DFT results

Q: What does PBE0 give for AlInGa2PSb3 [P1] (P1-ordered, unlike-pair fraction 50%) (remark: doubtful: it includes the strain energy of another functional's geometry)?
A: The energy relative to the ordered Pm structure is -1.789 meV per atom.

Q: What does HSE12 give for TaV3Co4Ge4 [P-1] (remark: doubtful: it includes the strain energy of another functional's geometry)?
A: The energy relative to the ordered Pm structure is 3.259 meV per atom.